Simulation summary

In₂MgSeSTe₂ in P1, No. 1, 67% unlike-species pairs, P1 ordering by HSE06 hybrid DFT -> calculated band gap 1.9 eV
C₁₇H₁₃NO₂ in P2₁, No. 4 by r²SCAN+rVV10 -> calculated band gap 2.0 eV
Pb2Sb2O7 in Fd-3m by HSE06 hybrid DFT -> calculated band gap 0.0 eV
Cd₄TeSe₃ in Pmm2, No. 25 by B3LYP -> calculated band gap 1.3 eV